[r2SCAN] La₅IrIn (P4/mmm, tetragonal): net spin moment = 0.00 μ_B/atom
[r2SCAN+U] KPu₂F₈ (C2/m, monoclinic): net spin moment = 0.82 μ_B/atom
[r2SCAN] Fe2TiAl (Fm-3m): net spin moment = 0.29 μ_B/atom; vs measured: Fe2TiAl (phase not stated): saturation moment per atom = 0.0275 μB (4.2 K)
[r2SCAN] ZrIn₂ (I4₁/amd, tetragonal): net spin moment = 0.00 μ_B/atom
[r2SCAN] SrMo2O5 (P3m1): net spin moment = 0.00 μ_B/atom
[PBEsol] CrBiTe₂ (R3̄m, rhombohedral), under an applied pressure of 1.5 GPa (remark: doubtful: a reported test of magnetic order or of stability may not show what is said of it): net spin moment = 0.00 μ_B/atom
[r2SCAN] Li₂MgHfZrN₄ (R3m, rhombohedral): net spin moment = 0.00 μ_B/atom
[PBEsol] MnCoPt₆Pd₂Ni₂ (Pm, monoclinic): net spin moment = 0.77 μ_B/atom